First-principles data

zirconium monocarbide in R3m, rhombohedral, (11-20) facet, film 9.9 angstroms in thickness | DFT (PBE) | theoretical energy band gap: 0.00 eV
zinc blende indium(III) phosphide in F-43m, cubic, under an applied pressure of 2 GPa | SCAN | electron effective mass m*: 0.08 m_e [lab value: InP (zincblende, F-43m) at ambient pressure: electron mass = 0.078 m_e]
Ca2O3(BrO3)3 in P1 | DFT (PBEsol) | density: 3.45 g/cm^3
Br3Cu4I in P-43m, cubic | PET-OMAD-S (machine-learned potential) | mean atomic volume: 22.9 Å³ per atom
cubic sodium selenoantimonate | r2SCAN+rVV10 | minimum optical vibrational frequency: 63 1/cm | highest phonon frequency at Γ with the non-analytical term correction: 267 1/cm | vibrational frequency of sodium moving in phase with its own copies: 124 1/cm
Au-Cu-Sn compound Au5CuSn6 in P-3m1, trigonal | DFT (PBEsol) | average DOS within approximately ±0.4 eV of the Fermi level: 0.333 states/eV per atom
MgMoN2 in P63/mmc, +2% biaxial strain in the (0001) plane | DFT (PBEsol) | lowest zone-center optical phonon frequency (negative if imaginary): 117.1 1/cm | orientation-averaged phonon thermal conductivity at 300 K: 40.46 W/(m·K) | lattice thermal conductivity κ⊥ (normal to c) at 300 K: 49.48 W/(m·K) | c-axis lattice thermal conductivity at 300 K: 22.41 W/(m·K) | direction-averaged lattice contribution to the thermal conductivity at 300 K with every element isotopically pure: 47.77 W/(m·K)
LiZnVO4 in Ima2 | DFT (r2SCAN) | total magnetic moment per atom: 0.00 Bohr magnetons per atom
fluorite-type lutetium dihydride | DFT (PBE) | lowest zone-center optical phonon frequency (negative if imaginary): 955.1 1/cm
tetragonal lanthanum dicarbide in I4/mmm, tetragonal, -1.2% biaxial strain parallel to (001) | DFT (r2SCAN) | average DOS within approximately ±0.2 eV of the Fermi level: 0.325 states/eV per atom | mean Fermi velocity ⟨vF⟩: 7.564 10⁵ m/s | free-carrier plasma energy averaged over all directions: 5.795 eV | ωp (basal plane): 5.377 eV | c-axis Drude plasma frequency: 6.553 eV | directionally averaged resistivity–mean free path product: 12.54 10⁻¹⁶ Ω m²
Cl4O2WZn in I-4m2, tetragonal | optB86b-vdW | density: 3.96 g/cm^3
chalcopyrite magnesium silicon phosphide in I-42d, tetragonal | DFT (r2SCAN) | formation energy per atom: -0.53 eV atom⁻¹
anti-CdI2-type disilver fluoride | r2SCAN+rVV10 | density: 8.96 g/cm^3 | decomposition energy (negative if stable): -54 meV atom⁻¹ | crystal binding energy relative to isolated atoms: 3.27 eV atom⁻¹ | DOS at EF: 0.11 per eV per atom [lab value: density = 8.57 g/cm³]
yttrium nickelate in C2/m, monoclinic | r2SCAN+U | total magnetic moment per atom: 0.20 Bohr magnetons per atom
potassium indium sulfide KIn3S4 in I422, tetragonal | r2SCAN+rVV10 | density: 4.29 g/cm^3 | decomposition energy (negative if stable): 76 meV atom⁻¹ | crystal binding energy relative to isolated atoms: 3.50 eV atom⁻¹
GaAlO3 in R32 | DFT (PBEsol) | electron effective mass m*: 0.32 m_e
InBH4 in F-43m | r2SCAN+rVV10 | mean atomic volume: 12.4 Å³ per atom
indium(I) iodide in Pm-3m, cubic, without spin polarization | r2SCAN+rVV10 | density: 5.57 g/cm^3 | crystal binding energy relative to isolated atoms: 2.51 eV atom⁻¹ [lab value: InI (Cmcm): density = 5.32 g/cm³, cohesive energy = 2.35 eV per atom]
cesium niobium molybdenum nitride CsNbMoN4 in P63, hexagonal, temperature: 300 | DFT (r2SCAN) | lattice thermal conductivity along the most conductive direction at 300 K (BTE, r2SCAN): 2.44 W/(m·K) | κL (avg., isotopically pure, 300 K, r2SCAN-BTE): 1.72 W/(m·K) | mean relative phonon linewidth at 300 K (r2SCAN): 5.9 % | Γ_4ph/Γ_total of heat-carrying phonons at 300 K (r2SCAN, BTE): 31 % | Λ at κ_cum/κL = 0.5 (r2SCAN phonon BTE, 300 K): 2.0 nm
potassium silver copper oxide K2AgCuO4 in Amm2, orthorhombic | r2SCAN+rVV10 | rigidity modulus: 17.7 GPa | Young's modulus: 46.3 GPa
Pd-Tl compound PdTl2 in I4/mcm, tetragonal | DFT (r2SCAN) | electron-phonon resistivity at 300 K: 30.3 μΩ cm
lanthanum rhodium germanide LaRhGe3 in I4mm, tetragonal | DFT (r2SCAN) | mean atomic volume: 19.9 Å³ per atom
MgNiP in F-43m | DFT (PBEsol) | incompressibility: 117 GPa
Ti-Fe compound TiFe5 in F-43m, cubic | DFT (r2SCAN) | mean atomic volume: 12.7 Å³ per atom